Computed values

Boltzmann equation in r2SCAN run on Cs2HfTaON3 in Pbca, orthorhombic, temperature: 300 finished: mean phonon Γ/ω (r2SCAN, 300 K) = 13.6 %